AlNa₄NH₄ (space group #36) | r²SCAN+rVV10 | magnetic moment: 0.00 μB per formula unit